[PBE+D3] C2S4F2 (space group P-1, triclinic): mass per unit volume = 2.03 g cm⁻³
[r2SCAN+U] K2V4O9 (space group I-4, tetragonal) (remark: the magnetic order is undecided): largest atomic magnetic moment = 0.73 Bohr magnetons, magnetisation μ0M = 0.18 T, lowest energy among non-FM spin configurations, referenced to FM = 0.0 meV per magnetic atom
[r2SCAN+rVV10] PdO2 (space group P-3m1): calculated min. direct gap = 1.67 eV
[r2SCAN] Ca2NiReO6 (space group P21/c): volume = 11.3 A^3/atom
[r2SCAN] CsK3Bi3 (space group P63/m): net magnetic moment μ = 0.00 μ_B/atom
[PBEsol] In (space group I-43d), (001) surface, 3.9 Å film: surface energy per unit area = 0.59 J/m2 [lab value: In (I4/mmm): mean surface energy 0.63 J/m² (generally measured just below melting point)]
[phonons alone in PBEsol, at 300 K] PdRhO2 delafossite: electronic mean free path ℓ at T = 300 K = 24.5 nm
[r2SCAN] K7Gd4Cu4Mo8O40 (space group P1, triclinic): mass per unit volume = 4.32 g cm⁻³, Fermi-level density of states = 0.12 per eV per atom